Simulation summary

When LuScY2O6 in Cm is calculated with r²SCAN, the density is 5.822 g/cc, the ⟨d_NN⟩ is 2.133 angstrom, the a is 12.48 angstrom, the b-axis length is 3.343 angstrom, the lattice parameter c is 7.075 angstrom and the mean interatomic distance between scandium and its 4 nearest neighbouring atoms is 2.121 angstrom. When Mn3W2Br12 in P2/m is calculated with r²SCAN+U+rVV10, the density is 5.08 g/cc and the E_compound − E_competing phases is 68 meV atom⁻¹. We ran r²SCAN on Mn4TaS8 in P1 and found that its density is 4.22 g/cc, its cohesive energy is 4.38 eV atom⁻¹ and its total density of states (TDOS) at E_F is 0.111 per eV per atom. We ran r²SCAN on MnCo6 in R-3 and found that its density is 8.61 g/cc, its cohesive energy is 4.50 eV atom⁻¹ and its total density of states (TDOS) at E_F is 0.76 per eV per atom. We ran r²SCAN+rVV10 on Ni8Bi8SI2 in Pmmn and found that its density is 8.87 g/cc, its E_compound − E_competing phases is 11 meV atom⁻¹, its cohesive energy is 3.61 eV atom⁻¹ and its total density of states (TDOS) at E_F is 0.47 per eV per atom. When rhombohedral KNbO3 is calculated with r²SCAN, the density is 4.59 g/cc, the E_compound − E_competing phases is -65 meV atom⁻¹ and the cohesive energy is 5.94 eV atom⁻¹. In experiments on KNbO3 (orthorhombic, Amm2), the density is 4.617 g/cm³. When LuN in Fm-3m is calculated with r²SCAN, the density is 11.81 g/cc, the E_compound − E_competing phases is -730 meV atom⁻¹ and the cohesive energy is 6.63 eV atom⁻¹. In experiments on LuN (Fm-3m), the density is 11.59 g/cm³ (cubic, theoretical density). When Pd15Tl3Bi2 in P4/mmm is calculated with r²SCAN, the density is 12.99 g/cc, the E_compound − E_competing phases is 8 meV atom⁻¹, the cohesive energy is 3.87 eV atom⁻¹ and the total density of states (TDOS) at E_F is 0.44 per eV per atom. When CsLiBrCl in Cmcm is calculated with r²SCAN+rVV10, the density is 3.43 g/cc, the E_compound − E_competing phases is 14 meV atom⁻¹ and the cohesive energy is 3.38 eV atom⁻¹. We ran r²SCAN on IrBeAl in Fdd2 and found that its density is 10.52 g/cc, its cohesive energy is 5.61 eV atom⁻¹ and its total density of states (TDOS) at E_F is 0.04 per eV per atom. We ran r²SCAN on Ta2Pb13Sn2Se3 in P-6m2 and found that its density is 10.39 g/cc, its E_compound − E_competing phases is 50 meV atom⁻¹, its cohesive energy is 3.51 eV atom⁻¹ and its total density of states (TDOS) at E_F is 0.48 per eV per atom. We ran r²SCAN+rVV10 on Na2UF8 in I4/mmm and found that its density is 4.73 g/cc, its E_compound − E_competing phases is -56 meV atom⁻¹ and its cohesive energy is 4.76 eV atom⁻¹. We ran r²SCAN+rVV10 on HgAlS2 in P-1 and found that its density is 5.06 g/cc and its cohesive energy is 3.46 eV atom⁻¹. When Cd2TeSe in R3m is calculated with rev-vdW-DF2, the density is 5.59 g/cc and the E_compound − E_competing phases is 16 meV atom⁻¹. We ran r²SCAN on CsAuF4 in Immm and found that its density is 5.94 g/cc, its E_compound − E_competing phases is -111 meV atom⁻¹ and its cohesive energy is 3.24 eV atom⁻¹. We ran r²SCAN on BiOF in R-3m and found that its density is 8.72 g/cc and its cohesive energy is 3.91 eV atom⁻¹. As measured, BiOF (E0_1 type, P4/nmm) has a density of 9.1 g/cm³.